Calculated properties

1. Ag₅AsO₆ in C2/m: DFT-r2SCAN N_4d(EF) of Ag in states/(eV·Ag atom) 0.40, N_4s(EF) of As in states/(eV·As atom) 0.003, N_4p(EF) of As in states/(eV·As atom) 0.010, N_2p(EF) of O in states/(eV·O atom) 0.48
2. Ni8Cr2O11 in P-1, (100) surface: r²SCAN+U γ_surf 1.80 J m⁻²
3. ReCl₅ (rhenium(V) chloride) in P2₁/c: r²SCAN+rVV10 Re spin moment magnitude (with SOC) 1.10 μB, total spin mag. moment incl. SO coupling 1.94 μB per formula unit
4. BaMg(SeO₄)₂ in R3̄, positive charge carriers (holes): HSE06 with spin–orbit coupling (remark: The holes are so heavy that they may hop rather than move in bands, which the calculation assumes) thermopower S with 1e+18 carriers/cm³ at 300 K 740 uV/K, thermopower S with 1e+19 carriers/cm³ at 300 K 542 uV/K, thermopower S with 1e+20 carriers/cm³ at 300 K 347 uV/K, thermopower S with 1e+21 carriers/cm³ at 300 K 169 uV/K
5. CsCa(CO₃)F in P6̄2m: DFT-r2SCAN ν of the strongest IR band 1434 1/cm, intensity of the strongest IR band 2507 km/mol, infrared intensity sum 3988 km/mol, frequency of the highest polar LO mode 1531 1/cm
6. Zr₂MoAu in P4/mmm, strained +1.5% in shear between [100] and [001]: WC density of states within about 0.2 eV of the Fermi energy 0.791 states/eV per atom, Fermi velocity averaged over the Fermi surface 3.937 10⁵ m/s, E_strain 0.485 meV per atom, shearing stress (τ) 0.622 GPa
7. Y3Mg3PdPt2 in P-62m: DFT-r2SCAN total DOS at the Fermi energy calculated with SOC 0.79 per eV per atom
8. Zr8Sn2Sb in C2/m: DFT-r2SCAN N_4d(EF) of Zr in states/(eV·Zr atom) 1.06, N_5s(EF) of Sn in states/(eV·Sn atom) 0.026, N_5p(EF) of Sn in states/(eV·Sn atom) 0.23, N_5s(EF) of Sb in states/(eV·Sb atom) 0.011, N_5p(EF) of Sb in states/(eV·Sb atom) 0.092
9. Er₂O₂S (erbium oxysulfide) in P3̄m1, positive charge carriers (holes): r²SCAN with spin–orbit coupling thermopower S with 1e+18 carriers/cm³ at 900 K 725 uV/K, thermopower S with 1e+19 carriers/cm³ at 900 K 527 uV/K, thermopower S with 1e+20 carriers/cm³ at 900 K 331 uV/K, thermopower S with 1e+21 carriers/cm³ at 900 K 146 uV/K
10. Sr₃SbBO₃ in P6₃/mmc, C replacing Sb (C_Sb): r²SCAN with HSE06 band edges number of unpaired electrons (q = +2) 3, number of unpaired electrons (q = +1) 2, number of unpaired electrons (q = 0) 1, number of unpaired electrons (q = -1) 0.00
11. Rb₂SrPuO₄ in P2/m: r²SCAN+U Pu spin moment magnitude (with SOC) 3.39 μB
12. CsCl-type thallous iodide: r²SCAN+rVV10 G-modulus 10.8 GPa, E 28.0 GPa, Poisson's ratio σ 0.30, density ρ 7.50 g/cc, bulk modulus of elasticity 23.5 GPa, universal anisotropy index (5G_V/GR + KV/KR − 6) 0.18; vs lab value: density = 7.45 g/cm³ (cubic, calculated from unit cell); TlI (Cmcm): bulk modulus = 17.1 GPa